r²SCAN+rVV10 predicts that MgHgS₂ (space group P4̄m2, no. 115) has a cell volume of 95.80 Å³, a number of atoms in the cell of 4 and a volume per atom of 23.95 Å³.